Calculated properties

When MnCo2Al (Fm-3m, no. 225) is calculated with TM, the net moment is 4.01 μB/formula unit.
When Hf2IrCo3 (R-3m, no. 166) is calculated with r2SCAN+rVV10, the net moment is 3.98 μB/formula unit.
We ran r2SCAN+U+rVV10 on NiMnSc2O6 (P21/c) (remark: the magnetic order is undecided) and found that its net moment is 5.0 μB/formula unit.
When Mg2TiN2F2 (R-3m, no. 166) is calculated with r2SCAN meta-GGA, the net moment is 0.00 μB/formula unit.